Computed values

Compound & Symmetry & System & Method & Remark & Result \\
\hline
Ce(IO3)2F2 & Pna21 & - & r2SCAN & - & average QTAIM atomic volume of Ce 14.5 Å3; average QTAIM atomic volume of I 17.5 Å3; average QTAIM atomic volume of O 15.0 Å3; average QTAIM atomic volume of F 13.9 Å3 \\
Ni2Ge contact on CdSe(10-10) & - & - & r2SCAN & - & γ_int 1.05 J m⁻² \\
BaAuGe & P63/mmc & - & r2SCAN & - & cell volume per atom 28.2 Å³/atom \\
C7H5As & Pc & - & rVV10 & - & enthalpy of formation 0.20 eV atom⁻¹ \\
hexagonal MoS2(0001) with a hexagonal SrPd5(0001) overlayer & - & - & r²SCAN+rVV10 with HSE06 band edges & this method failed a lab check: a barrier's change between two metals on one substrate & n-type Schottky barrier height 0.51 eV; p-type Schottky barrier height 0.93 eV \\
Sr2Zn5Sn3 & Ibam & - & r2SCAN & - & Re ε_r at 633 nm wavelength 6.4; imaginary part of the dielectric function at 633 nm 26 \\
CaHOF & R3m & under biaxial strain of +0.8% in the (0001) plane & optB88-vdW & - & cell volume per atom 14.0 Å³/atom \\
Ti4O5 & I4/m & C atom occupying an O lattice site (5-fold site), 1/20 substitution & HSE06 & - & density of states N(E) averaged over approximately E_F ± 0.4 eV 0.242 states/eV per atom \\
Bi(0001) bonded to Al2O3(100) (β-gallia type) & - & - & r²SCAN+rVV10 & this method failed a lab check: a work of adhesion's change between two substrates & interfacial cleavage energy 0.29 J m⁻²; work of adhesion (capped at twice the metal surface energy) 0.29 J m⁻² \\
MgSiO3 post-perovskite & Cmcm & at a temperature of 300 K & r2SCAN & - & median group velocity v_g of the heat carriers in the direction of maximum thermal conductivity 4.7 km s⁻¹; median phonon lifetime (heat-carrying modes, κ_max direction) 1.7 ps \\
V2Sn & Cmcm & - & r2SCAN & - & density of states N(E) averaged over approximately E_F ± 0.2 eV 0.710 states/eV per atom \\
TaRhCu4 & F-43m & - & TM & - & density of states N(E) averaged over approximately E_F ± 0.4 eV 0.414 states/eV per atom \\
Pt4AuIn & P21/m & - & r2SCAN & - & R(450 nm) 57 %; R(550 nm) 61 %; R(633 nm) 66 %; R(650 nm) 66 % \\
SrMn2Sb2 & P-3m1 & under biaxial strain of +1% in the (0001) plane & SevenNet-l3i5 (machine-learned potential) & not the ground state & strain energy 0.948 meV/atom; mean in-plane stress (negative in compression) 0.535 GPa \\
TlUSe2F & P21/m & - & r²SCAN+rVV10 & - & net spin moment 0.40 μB/atom \\
alunite (KAl3(SO4)2(OH)6) & - & - & r2SCAN & - & elastic constant C11 191 GPa; elastic constant C12 49.4 GPa; elastic constant C13 25.4 GPa; elastic constant C33 69.7 GPa; elastic constant C44 44.2 GPa; elastic constant C14 4.5 GPa \\
Sr3B2S6 & C2/c & B on the S site, site (0.22, 0.31, 0.78), multiplicity 8, Wyckoff letter f & HSE06 & further charges may be stable & (-/0) thermodynamic transition level above the valence band edge 2.58 eV; (-/0) thermodynamic transition level below the conduction band edge 0.72 eV \\
RbAuC2 & P4/mmm & - & r2SCAN & - & EFG V_zz (Rb) 8.11 ×10²¹ V/m²; EFG asymmetry (Rb) 0.00; magnitude of the Rb quadrupole coupling constant 26.2 MHz; highest NQR transition frequency for Rb 13.1 MHz; EFG asymmetry (C) 0.00 \\
RhPdZnIn & Pmmm & - & r2SCAN & - & magnitude of the In quadrupole coupling constant 108 MHz; highest NQR transition frequency for In 18.1 MHz \\
CrRh2 & I4/mmm & - & TM & - & theoretical E_gap 0.00 eV \\
black P & Cmce & Se at a substitutional site & r²SCAN+rVV10 with HSE06 band edges & - & (0/+) thermodynamic transition level above the valence band edge 0.12 eV; (0/+) thermodynamic transition level below the conduction band edge 0.28 eV \\
Sb2SeS2 & R-3m & - & r²SCAN+D4 & - & bulk modulus 34 GPa \\
CuBC4N4 & P-43m & interstitial Cl & the study of a defect in DD-RSH-CAM (with r²SCAN's lattice and size correction) & - & acceptor charge transition level (CTL) of the defect above E_V in DD-RSH-CAM 5.48 eV; DD-RSH-CAM energy separation between the deepest defect level and the nearer of the VBM and CBM 2.13 eV \\
Sc2Ni2Sn & P4/mbm & - & r2SCAN & - & imaginary part of the interband dielectric function at 0.5 eV 49; imaginary part of the interband dielectric function at 0.75 eV 49; imaginary part of the interband dielectric function at 1 eV 39; imaginary part of the interband dielectric function at 1.25 eV 27; imaginary part of the interband dielectric function at 1.5 eV 24; imaginary part of the interband dielectric function at 2 eV 20 \\